formula, symmetry, case, method, remark, "κel (DMFT, PM phase, T = 600 K) [W/mK]"
MgIrO4, P2/c, "double counting: following, bands: r2scan, kelvin: 600", r2SCAN+DMFT at 600 K, with mostly assumed scattering, 7.2